First-principles data

Formula, Space group, Case, Method, Remark, Result, experiment
Ba2HfO6Ti, P4mm, "K substituting for Ba (K_Ba), growth conditions most conducive to defect formation", r²SCAN with HSE06 band edges, further charges may be stable, formation energy at the VBM for charge state -1 1.78 eV, -
AsCaF7, P-1, -, r²SCAN shifted to the HSE06 gap, -, static index of refraction (electronic only) 1.45; ε_∞ 2.10; refractive index n (λ = 589 nm) 1.46; zero-frequency electronic birefringence Δn(0) 0.019; birefringence (λ = 589 nm) 0.020; Abbe no. 100, -
Rb3AcBi2Se6, C2/m, -, r²SCAN+rVV10, -, n-type DOS effective mass 0.90 m0; effective density of states at the conduction band edge at 300 K 2.2e+19 cm^-3; energy distance from the lowest conduction band to the next 0.69 eV; m_h* 2.0 m0; effective hole mass for density of states calculations 7.6 m0; effective density of states in the valence band at 300 K 5.2e+20 cm^-3, -
NiB, Cmcm, -, LAK, -, enthalpy of formation -0.18 eV atom⁻¹, "formation enthalpy -46.4 kJ/mol (orthorhombic, 298 K)"
CsNaTe3Th, P21/m, -, r²SCAN+rVV10, -, magnitude of the Na quadrupole coupling constant 0.547 MHz; maximum sodium nuclear quadrupole resonance (NQR) frequency 0.276 MHz; principal EFG component V_zz at the Th site 11.3 ×10²¹ V/m²; EFG asymmetry parameter η at the Th site 0.72; magnitude of the Th quadrupole coupling constant 850 MHz; maximum thorium nuclear quadrupole resonance (NQR) frequency 236 MHz, -
BaS3Y2, P-3m1, "Ta substituting for Y (Ta_Y), substitution level 1/8", HSE06, -, substitution energy E_sub 4.26 eV, -
Ag3Ga2P3, P3, -, r²SCAN+rVV10, -, total magnetic moment per atom 0.00 μB per atom, -
Fe2Pd4SeS3, Cm, -, PET-OMat-S (machine-learned potential), -, volume per atom 15.0 Å3/atom, -